ZrSbS₄ (C2/m, monoclinic) was studied in r²SCAN+rVV10, where its electric field gradient V_zz at Zr equals 1.74 ×10²¹ V/m², its (V_xx − V_yy)/V_zz at the Zr site equals 0.46, its Zr quadrupolar coupling constant C_Q (absolute value) equals 7.40 MHz, its position of the highest-frequency peak in the zirconium NQR spectrum equals 2.14 MHz, its electric field gradient V_zz at Sb equals 3.17 ×10²¹ V/m² and its (V_xx − V_yy)/V_zz at the Sb site equals 0.39.

CoSbTe (P2/m, monoclinic) was studied in DFT (r2SCAN), where its electric field gradient V_zz at Sb equals -8.44 ×10²¹ V/m², its (V_xx − V_yy)/V_zz at the Sb site equals 0.98, its Sb quadrupolar coupling constant C_Q (absolute value) equals 111 MHz, its position of the highest-frequency peak in the antimony NQR spectrum equals 29.4 MHz, its electric field gradient V_zz at Te equals 27.6 ×10²¹ V/m² and its (V_xx − V_yy)/V_zz at the Te site equals 0.19.

Ti₂VSe₄ (Cm, monoclinic) was studied in DFT (r2SCAN), where its electric field gradient V_zz at V equals -1.33 ×10²¹ V/m², its (V_xx − V_yy)/V_zz at the V site equals 0.72, its V quadrupolar coupling constant C_Q (absolute value) equals 1.67 MHz and its position of the highest-frequency peak in the vanadium NQR spectrum equals 0.338 MHz.

Within DFT (r2SCAN), Ni₂MnIn (I4/mmm, tetragonal) is found to have an electric field gradient V_zz at Ni of -2.45 ×10²¹ V/m², a (V_xx − V_yy)/V_zz at the Ni site of 0.00, a Ni quadrupolar coupling constant C_Q (absolute value) of 9.61 MHz, a position of the highest-frequency peak in the nickel NQR spectrum of 4.81 MHz, an electric field gradient V_zz at Mn of -0.08 ×10²¹ V/m² and a (V_xx − V_yy)/V_zz at the Mn site of 0.00.

Ag₃BiSe₃ (R3̄, rhombohedral) was studied in r²SCAN+rVV10, where its electric field gradient V_zz at Se equals -7.95 ×10²¹ V/m² and its (V_xx − V_yy)/V_zz at the Se site equals 0.22.

Rb2TlAlAs2 (Ibam) was studied in r²SCAN+rVV10, where its electric field gradient V_zz at Al equals 0.44 ×10²¹ V/m², its (V_xx − V_yy)/V_zz at the Al site equals 0.04, its Al quadrupolar coupling constant C_Q (absolute value) equals 1.57 MHz, its position of the highest-frequency peak in the aluminum NQR spectrum equals 0.470 MHz, its electric field gradient V_zz at As equals 2.83 ×10²¹ V/m² and its (V_xx − V_yy)/V_zz at the As site equals 0.94.

Within DFT (r2SCAN), HgZnS2 (Pmn21) is found to have an electric field gradient V_zz at Zn of -0.55 ×10²¹ V/m², a (V_xx − V_yy)/V_zz at the Zn site of 0.64, a Zn quadrupolar coupling constant C_Q (absolute value) of 1.63 MHz and a position of the highest-frequency peak in the zinc NQR spectrum of 0.459 MHz.

V₃FeN (Cmcm, orthorhombic) was studied in DFT (r2SCAN), where its electric field gradient V_zz at Fe equals -3.41 ×10²¹ V/m², its (V_xx − V_yy)/V_zz at the Fe site equals 0.30, its electric field gradient V_zz at N equals -0.61 ×10²¹ V/m², its (V_xx − V_yy)/V_zz at the N site equals 0.14, its N quadrupolar coupling constant C_Q (absolute value) equals 0.303 MHz and its position of the highest-frequency peak in the nitrogen NQR spectrum equals 0.238 MHz.

Within DFT (r2SCAN), Mg₂Pt₈Sb (P4/mmm, tetragonal) is found to have an electric field gradient V_zz at Mg of -0.06 ×10²¹ V/m², a (V_xx − V_yy)/V_zz at the Mg site of 0.00, a Mg quadrupolar coupling constant C_Q (absolute value) of 0.292 MHz, a position of the highest-frequency peak in the magnesium NQR spectrum of 0.088 MHz, an electric field gradient V_zz at Sb of -1.88 ×10²¹ V/m² and a (V_xx − V_yy)/V_zz at the Sb site of 0.00.

Sc2CrVO6 (R3) was studied in r²SCAN+U, where its electric field gradient V_zz at Cr equals -0.037 ×10²¹ V/m², its (V_xx − V_yy)/V_zz at the Cr site equals 0.00, its Cr quadrupolar coupling constant C_Q (absolute value) equals 0.135 MHz, its position of the highest-frequency peak in the chromium NQR spectrum equals 0.067 MHz, its electric field gradient V_zz at V equals 8.06 ×10²¹ V/m² and its (V_xx − V_yy)/V_zz at the V site equals 0.00.

CaAu₁₀Zn₂ (Fmmm, orthorhombic) was studied in DFT (r2SCAN), where its electric field gradient V_zz at Ca equals 0.51 ×10²¹ V/m², its (V_xx − V_yy)/V_zz at the Ca site equals 0.15, its Ca quadrupolar coupling constant C_Q (absolute value) equals 0.505 MHz, its position of the highest-frequency peak in the calcium NQR spectrum equals 0.108 MHz, its electric field gradient V_zz at Zn equals 4.38 ×10²¹ V/m² and its (V_xx − V_yy)/V_zz at the Zn site equals 0.33.

BaAu₂SnSe₄ (I222, orthorhombic) was studied in r²SCAN+rVV10, where its electric field gradient V_zz at Ba equals -5.14 ×10²¹ V/m², its (V_xx − V_yy)/V_zz at the Ba site equals 0.79, its Ba quadrupolar coupling constant C_Q (absolute value) equals 29.3 MHz, its position of the highest-frequency peak in the barium NQR spectrum equals 16.1 MHz, its electric field gradient V_zz at Sn equals 1.62 ×10²¹ V/m² and its (V_xx − V_yy)/V_zz at the Sn site equals 0.09.

Within r²SCAN+rVV10, Li₂SrZrCl₈ (P1̄, triclinic) is found to have an electric field gradient V_zz at Li of 0.091 ×10²¹ V/m², a (V_xx − V_yy)/V_zz at the Li site of 0.35, a Li quadrupolar coupling constant C_Q (absolute value) of 0.088 MHz, a position of the highest-frequency peak in the lithium NQR spectrum of 0.045 MHz, an electric field gradient V_zz at Sr of 6.44 ×10²¹ V/m² and a (V_xx − V_yy)/V_zz at the Sr site of 0.86.

BaSnS₂ (Pm, monoclinic) was studied in r²SCAN+rVV10, where its electric field gradient V_zz at Ba equals 4.90 ×10²¹ V/m², its (V_xx − V_yy)/V_zz at the Ba site equals 0.89, its Ba quadrupolar coupling constant C_Q (absolute value) equals 28.0 MHz, its position of the highest-frequency peak in the barium NQR spectrum equals 15.7 MHz, its electric field gradient V_zz at Sn equals -23.0 ×10²¹ V/m² and its (V_xx − V_yy)/V_zz at the Sn site equals 0.17.

Within r²SCAN+rVV10, Sr₆P₃S (P2₁/c, monoclinic) is found to have an electric field gradient V_zz at S of -2.18 ×10²¹ V/m², a (V_xx − V_yy)/V_zz at the S site of 0.97, a S quadrupolar coupling constant C_Q (absolute value) of 3.66 MHz and a position of the highest-frequency peak in the sulfur NQR spectrum of 2.10 MHz.

tetragonal LaC₂ (I4/mmm, tetragonal) was studied in DFT (r2SCAN), where its electric field gradient V_zz at La equals -16.9 ×10²¹ V/m², its (V_xx − V_yy)/V_zz at the La site equals 0.00, its La quadrupolar coupling constant C_Q (absolute value) equals 84.0 MHz, its position of the highest-frequency peak in the lanthanum NQR spectrum equals 18.0 MHz, its electric field gradient V_zz at C equals -6.18 ×10²¹ V/m² and its (V_xx − V_yy)/V_zz at the C site equals 0.00.